First-principles data

triclinic C2H4LiNaO5 in P-1 | r²SCAN+rVV10 | stiffness matrix element C45 -1.7 GPa | stiffness matrix element C46 1.5 GPa | stiffness matrix element C56 0.4 GPa
triclinic Ba2GaHP4O14 in P-1 | DFT (r2SCAN) | stiffness matrix element C11 131 GPa | stiffness matrix element C12 54.2 GPa | stiffness matrix element C13 40.4 GPa | stiffness matrix element C22 95.9 GPa | stiffness matrix element C23 47.1 GPa | stiffness matrix element C33 119 GPa
orthorhombic La2GaSn in Amm2 | DFT (r2SCAN) | stiffness matrix element C44 28.2 GPa | stiffness matrix element C55 26.3 GPa | stiffness matrix element C66 60.8 GPa
GaTiSbO6 in P42nm | DFT (r2SCAN) | stiffness matrix element C11 284 GPa | stiffness matrix element C12 180 GPa | stiffness matrix element C13 160 GPa | stiffness matrix element C33 461 GPa | stiffness matrix element C44 117 GPa | stiffness matrix element C66 216 GPa
tetragonal LaIn(AsO4)2 in I-4 | DFT (r2SCAN) | stiffness matrix element C11 230 GPa | stiffness matrix element C12 140 GPa | stiffness matrix element C13 105 GPa | stiffness matrix element C33 173 GPa | stiffness matrix element C44 25.1 GPa | stiffness matrix element C66 70.2 GPa
LaNi2SbN in Cmcm | DFT (r2SCAN) | stiffness matrix element C11 188 GPa | stiffness matrix element C12 86.6 GPa | stiffness matrix element C13 111 GPa | stiffness matrix element C22 188 GPa | stiffness matrix element C23 82.7 GPa | stiffness matrix element C33 208 GPa
monoclinic Sr2La2MgMnO8 in C2/m | r²SCAN+U | stiffness matrix element C44 83.1 GPa | stiffness matrix element C55 83.0 GPa | stiffness matrix element C66 82.6 GPa | stiffness matrix element C15 4.2 GPa | stiffness matrix element C25 8.2 GPa | stiffness matrix element C35 -0.8 GPa
orthorhombic SrCaPtGa in Amm2 | DFT (r2SCAN) | stiffness matrix element C44 23.9 GPa | stiffness matrix element C55 20.0 GPa | stiffness matrix element C66 18.6 GPa